Simulation summary

When MnCoSi4 (manganese cobalt silicide) in No. 123 is calculated with r2SCAN, the cell volume V is 74.46 Å³ and the number of formula units Z is 1. When CoPdF4 (cobalt palladium fluoride) in No. 65 is calculated with PBE, the cell volume V (Z = 2) is 158.1 Å³ and the volume per atom is 13.17 Å³. We ran r2SCAN on intermetallic Gd4Ag15In5 in No. 160 and found that its cell volume V (hexagonal axes) is 1477 Å³ and its number of formula units Z is 3. We ran PET-OMat-S (machine-learned potential) on CsBeCl3 (cesium beryllium chloride) in No. 12 and found that its cell volume V (Z = 4) is 618.0 Å³. When Y3Si (yttrium silicide) in No. 221 is calculated with PET-OMat-S (machine-learned potential), the cell volume V is 101.2 Å³ and the number of formula units Z is 1. We ran r2SCAN on HfFeGe in P-62m and found that its cell volume V (9 atoms) is 140.2 Å³. We ran r2SCAN on rock-salt magnesium selenide and found that its cell volume V (8 atoms) is 163.9 Å³. When chalcopyrite cadmium germanium arsenide is calculated with PBE, the cell volume V is 420.5 Å³, the number of formula units Z is 4 and the volume per atom is 26.28 Å³. We ran r2SCAN on NaLi5Sb2 (sodium lithium antimonide) in No. 115 and found that its cell volume V is 155.8 Å³, its number of formula units Z is 1 and its volume per atom is 19.48 Å³. We ran MACE-MPA-0 (machine-learned potential) on ScAlO3 (scandium aluminate) in No. 11 and found that its cell volume V (Z = 2) is 121.9 Å³. When Ag2HfTiO5 (silver hafnium titanium oxide) in No. 2 is calculated with r2SCAN, the cell volume V is 967.7 Å³ and the number of formula units Z is 8. When intermetallic Mo3Rh2Co in No. 187 is calculated with LDA, the cell volume V is 81.28 Å³ and the number of atoms in the cell is 6. When rock-salt LiBr in Fm-3m is calculated with AM05, the cell volume V is 163.9 Å³, the number of formula units Z is 4 and the volume per atom is 20.49 Å³. We ran PBE on Au (gold) and found that its cell volume V is 71.79 Å³ and its number of atoms in the cell is 4. We ran rigid-ion Morse (force field) on BaSrTi2O6 (BST50) in No. 225 and found that its cell volume V is 498.5 Å³ and its number of atoms in the cell is 40. When Ba2Zn2AsSbF2 in No. 99 is calculated with PBEsol, the cell volume V (8 atoms) is 175.9 Å³ and the volume per atom is 21.99 Å³.